| compound | symmetry | theory | conventional cell volume [Å³] | number of atoms in the cell | volume per atom [Å³] |
|---|---|---|---|---|---|
| trigonal Cs$_{3}$Cl$_{2}$Br | P-3m1 | PBEsol+D3(BJ) | 243.7 | 6 | 40.61 |